Calculated properties

calcium metaniobate (CaNb2O6) (C2/m, No. 12), 600 K
functional: DFT (r2SCAN)
frequency at 50% cumulative lattice thermal conductivity for 100 nm grains: 96 cm-1
frequency at 90% cumulative lattice thermal conductivity for 100 nm grains: 556 cm-1

LiTaTeO6 (R3, No. 146), 600 K
functional: DFT (r2SCAN)
frequency at 50% cumulative lattice thermal conductivity for 100 nm grains: 96 cm-1
frequency at 90% cumulative lattice thermal conductivity for 100 nm grains: 223 cm-1

LuCuO2 (P6_3/mmc, No. 194), 600 K
functional: DFT (r2SCAN)
frequency at 50% cumulative lattice thermal conductivity for 100 nm grains: 63 cm-1
frequency at 90% cumulative lattice thermal conductivity for 100 nm grains: 165 cm-1

Sr3CdIrO6 (R-3c, No. 167), 600 K
functional: DFT (r2SCAN)
frequency at 50% cumulative lattice thermal conductivity for 100 nm grains: 66 cm-1
frequency at 90% cumulative lattice thermal conductivity for 100 nm grains: 209 cm-1

BaMgF4 (Cmc21), at 300 K
functional: DFT (r2SCAN)
frequency at 50% cumulative lattice thermal conductivity for 100 nm grains: 56 cm-1
frequency at 90% cumulative lattice thermal conductivity for 100 nm grains: 309 cm-1

YAgTe2 (P3m1, No. 156), 300 K
functional: r2SCAN+rVV10
frequency at 50% cumulative lattice thermal conductivity for 100 nm grains: 29 cm-1
frequency at 90% cumulative lattice thermal conductivity for 100 nm grains: 123 cm-1

MoO3 (Pna21), at 300 K
functional: DFT (r2SCAN)
frequency at 50% cumulative lattice thermal conductivity for 100 nm grains: 112 cm-1
frequency at 90% cumulative lattice thermal conductivity for 100 nm grains: 618 cm-1

Na2CoS2 (Ibam, No. 72), 300 K
functional: DFT (r2SCAN)
frequency at 50% cumulative lattice thermal conductivity for 100 nm grains: 56 cm-1
frequency at 90% cumulative lattice thermal conductivity for 100 nm grains: 153 cm-1